r²SCAN+rVV10 gives Cs2Rb2Te3S3 in P1 a cell volume V of 361.1 Å³ and a number of formula units Z of 1.
DFT-r2SCAN predicts that AgTiF5 in Imm2 has a cell volume V (Z = 4) of 437.1 Å³ and a volume per atom of 15.61 Å³.
DFT-PBEsol gives HfMn4As2 in P42/mnm a cell volume V of 180.1 Å³ and a number of atoms in the cell of 14.
DFT-PBEsol predicts that Ni₂Sn in P6₃/mmc has a cell volume V (Z = 2) of 80.77 Å³.
DFT-PBE predicts that BaMgMnSn₂ in P4/nmm has a cell volume V of 557.2 Å³, a number of atoms in the cell of 20 and a volume per atom of 27.86 Å³.
DFT (LDA) gives OsRh₈Ru in P2/m a cell volume V of 133.2 Å³ and a number of atoms in the cell of 10.
MACE-MPA-0 (machine-learned potential) predicts that Bi₄Ga₅InP₂ in P3m1 has a cell volume V (12 atoms) of 355.5 Å³.
DFT-HSE06 predicts that Mg₆SnZn in Amm2 has a cell volume V (Z = 2) of 348.6 Å³.
DFT-PBE predicts that NiSi₂Ti in Pmn2₁ has a cell volume V (Z = 2) of 105.1 Å³.
DFT-PBEsol predicts that RhNiAl in Fmmm has a cell volume V of 354.7 Å³ and a number of formula units Z of 8.
PET-OMat-S (machine-learned potential) gives RhPt2 in P-3m1 a cell volume V (3 atoms) of 45.29 Å³ and a volume per atom of 15.10 Å³.
r²SCAN+D3(BJ) predicts that 4H-PbI2 in P63mc has a cell volume V of 258.2 Å³ and a number of atoms in the cell of 6.
rVV10 gives BrSSc in C2/m a cell volume V of 336.2 Å³ and a number of formula units Z of 4.
DFT-r2SCAN predicts that CuGaSn2O6 in R3 has a cell volume V (hexagonal axes) of 338.9 Å³ and a number of formula units Z of 3.
PET-OMAD-S (machine-learned potential) predicts that KO₂Sc in P4/nmm has a cell volume V of 130.4 Å³ and a number of formula units Z of 2.
r²SCAN+rVV10 predicts that Mg2ZnS3 in Cc has a cell volume V of 514.3 Å³, a number of atoms in the cell of 24 and a volume per atom of 21.43 Å³.
PET-OMAD-S (machine-learned potential) gives Pb4SSe2Te in C2/m a cell volume V of 462.6 Å³ and a number of atoms in the cell of 16.
r²SCAN+U gives Cl₂Ni₂O₃Te in P2₁/m a cell volume V of 264.0 Å³ and a number of formula units Z of 2.
MACE-MPA-0 (machine-learned potential) predicts that NbO₄Ta in P2₁/c has a cell volume V (12 atoms) of 145.7 Å³.
vdW-DF3-opt1 gives PdO2 in P-3m1 a cell volume V (3 atoms) of 33.58 Å³ and a volume per atom of 11.19 Å³.
DFT-PBEsol predicts that Al₅Cu₃ in Cmm2 has a cell volume V of 223.3 Å³ and a number of formula units Z of 2.
DFT-PBE gives B₂NP in R3m a cell volume V (hexagonal axes) of 106.4 Å³, a number of atoms in the cell of 12 and a volume per atom of 8.868 Å³.
rVV10 predicts that MoSe₆SnZr in R3 has a cell volume V (hexagonal axes, Z = 3) of 691.8 Å³.
DFT-PBE predicts that Ag₂Ga₂S₃Te in P1 has a cell volume V of 193.8 Å³ and a number of formula units Z of 1.